Simulation summary

Crystal, Symmetry, System, Theory, Remark, Occupied surface-state level above the bulk VBM [eV], Isotropic surface stress f (tensile positive) [N/m]
SmMoO4F, P21/c, "(001) surface plane, terminated by O over F (out of OF), O (out of OF) and Mo", r²SCAN, 4f levels left out, 0.15, 0.8
magnesioferrite (magnesium ferrite), -, "(110) surface plane, terminated by a half-occupied layer of O over a half-occupied layer of Fe, a half-occupied layer of O and MgFeO2", r2SCAN+U, -, 0.48, -0.6